Simulation summary

* Rb3CaSn2Br9 (P-3m1, No. 164): r2SCAN+rVV10 me* (DOS) 0.45 m0, 300 K effective density of conduction-band states NC 7.6e+18 per cm³, energy offset of the second conduction band from the first 0.15 eV, hole effective mass 0.51 m0, m*_DOS,h 0.48 m0, effective density of states in the valence band at 300 K 8.4e+18 per cm³